{"formula": "GaTiZr2", "sg": "P4/mmm, No. 123", "xc": "DFT (r2SCAN)", "formation energy [eV/atom]": -0.33}
{"formula": "Sc5ZrN4", "sg": "C2/m", "xc": "DFT (r2SCAN)", "elastic constant (C11) [GPa]": 316, "elastic constant (C12) [GPa]": 76.8, "elastic constant (C13) [GPa]": 70.5, "elastic constant (C22) [GPa]": 334, "elastic constant (C23) [GPa]": 64.9, "elastic constant (C33) [GPa]": 280}
{"formula": "Hf2ZrPt4Sb4", "sg": "I-42m", "xc": "r²SCAN + SOC", "remark": "The undoped crystal's own electrons and holes change the coefficient by 10 μV/K or more up to 10¹⁸ per cm³ at 900 K, and the second set's often at heavier doping and lower temperature too. Those values hang on the gap, and on giving electrons and holes the same relaxation time. HSE06 gives these bands a gap of 1.33 eV", "undoped Seebeck coefficient with scattering by density of states (600 K) [μV/K]": 52, "undoped Seebeck coefficient with scattering by density of states (900 K) [μV/K]": 62}
{"formula": "β-AlF3", "case": "F_i, in the growth that favours it most", "xc": "r²SCAN with HSE06 band edges", "formation energy with Fermi level at valence band top (charge +1) [eV]": 1.33, "formation energy with Fermi level at valence band top (charge 0) [eV]": 1.88, "formation energy with Fermi level at valence band top (charge -1) [eV]": 7.66}
{"formula": "α-CaF2", "case": "V_F-La_Ca pair", "xc": "PBE0", "remark": "the host may rearrange around La_Ca(-1)", "binding energy (positive if they attract) (La_Ca(-1) + v_F(-1) → La_Ca–v_F(-2)) [eV]": 0.03}
{"formula": "ScAgIn2", "sg": "Pm-3m", "xc": "DFT-PBEsol", "calculated band gap [eV]": 0.00}
{"formula": "Cu2F2O", "sg": "C2/c, No. 15", "xc": "r²SCAN+rVV10", "volume [Å³/atom]": 10.9}
{"formula": "CoNa2O7P2", "sg": "P4_2/mnm, No. 136", "xc": "r²SCAN+U", "formation energy [eV/atom]": -2.34}
{"formula": "monoclinic NO2", "sg": "P21/c", "case": "at 6 GPa", "xc": "r²SCAN+D3(BJ)", "lowest optical phonon at the zone centre (negative if imaginary) [cm⁻¹]": 76.92}
{"formula": "KNa2O9P3", "sg": "P-1, No. 2", "case": "H_i, in the growth that favours it most", "xc": "r²SCAN with HSE06 band edges", "formation energy with Fermi level in mid gap [eV]": 1.62}
{"formula": "As2Sc3", "sg": "Pnma, No. 62", "case": "(001) facet, terminated by half a plane of As over Sc, Sc, As, Sc, Sc, As, Sc, Sc, 2 As, Sc and Sc", "xc": "DFT (r2SCAN)", "tensile surface stress averaged over directions [N/m]": 0.5}
{"formula": "Br4Cl2K2Np", "sg": "C2/m, No. 12", "xc": "r²SCAN+U", "volume [Å³/atom]": 34.5}